BaAgP(10-10) [P6_3/mmc] covered by Ca4Al6O13(100) [I-43m] by r2SCAN+rVV10 → work per unit area to separate the interface into two free surfaces 1.19 J/m^2, shortest distance across the interface 2.39 angstrom, potential step due to the interface dipole -1.64 eV